K2Ta3Se6 [P-62m]
functional: DFT-PBE
cell volume: 271.5 Å³
number of formula units Z: 1

Bi2MgSrZn [P3m1]
functional: HSE06+D3
cell volume (Z = 1): 143.2 Å³
volume per atom: 28.63 Å³

NiPt [Pm-3m]
functional: DFT-PBEsol
cell volume (2 atoms): 25.48 Å³
volume per atom: 12.74 Å³

Cl6Na2SnZn [R3]
functional: PET-MAD-S 1.6 (machine-learned potential)
cell volume (hexagonal axes): 747.1 Å³
number of atoms in the cell: 30
volume per atom: 24.90 Å³